Calculated properties

AuPt3Ca4 in P4/mmm
functional: r²SCAN
hull distance: 33 meV/atom
cohesive energy per atom: 4.52 eV/atom
D(EF): 0.21 per eV per atom
Sommerfeld parameter γ from the bare DOS at EF: 4.00 mJ/(mol K²)
D_calc: 9.10 g/cm³
formation energy with SOC: -0.863 eV/atom

UCr2Ag2Se6 in C2/m
functional: r²SCAN
hull distance: 17 meV/atom
cohesive energy per atom: 3.87 eV/atom
D(EF): 0.25 per eV per atom
Sommerfeld parameter γ from the bare DOS at EF: 6.4 mJ/(mol K²)
D_calc: 6.86 g/cm³
formation energy with SOC: -0.836 eV/atom

PtNb2Se2S4 in C2/m
functional: r2SCAN+rVV10
hull distance: 30 meV/atom
cohesive energy per atom: 5.09 eV/atom
D(EF): 0.14 per eV per atom
Sommerfeld parameter γ from the bare DOS at EF: 3.06 mJ/(mol K²)
D_calc: 6.06 g/cm³
formation energy with SOC: -0.929 eV/atom

Ga3SrBa3 in P63/mmc
functional: r²SCAN
hull distance: 17 meV/atom
cohesive energy per atom: 2.76 eV/atom
D(EF): 0.55 per eV per atom
Sommerfeld parameter γ from the bare DOS at EF: 9.10 mJ/(mol K²)
D_calc: 4.84 g/cm³

CoSmSi2 in Cmcm
functional: r²SCAN
hull distance: 15 meV/atom
D(EF): 0.46 per eV per atom
Sommerfeld parameter γ from the bare DOS at EF: 4.32 mJ/(mol K²)
D_calc: 6.62 g/cm³

Pt3IrRh4 in C2/m
functional: r²SCAN
hull distance: 18 meV/atom
cohesive energy per atom: 5.76 eV/atom
D(EF): 1.37 per eV per atom
Sommerfeld parameter γ from the bare DOS at EF: 25.76 mJ/(mol K²)
D_calc: 17.2 g/cm³
formation energy with SOC: -0.031 eV/atom

V3Ta4 in P6/mmm
functional: r²SCAN
hull distance: 48 meV/atom
cohesive energy per atom: 6.59 eV/atom
D(EF): 1.01 per eV per atom
Sommerfeld parameter γ from the bare DOS at EF: 16.66 mJ/(mol K²)
D_calc: 12.87 g/cm³
formation energy with SOC: -0.051 eV/atom

ZnPd3Ca4 in I4/mcm
functional: r²SCAN
hull distance: 75 meV/atom
cohesive energy per atom: 3.33 eV/atom
D(EF): 0.43 per eV per atom
Sommerfeld parameter γ from the bare DOS at EF: 8.08 mJ/(mol K²)
D_calc: 5.06 g/cm³